Calculated properties

WSi3O8 (space group C222)
functional: DFT (r2SCAN)
cell volume (24 atoms): 230.2 Å³
volume per atom: 9.591 Å³

Sn2AlNi6 (space group P-62m)
functional: DFT-LDA
volume of the unit cell: 113.6 Å³
number of atoms in the cell: 9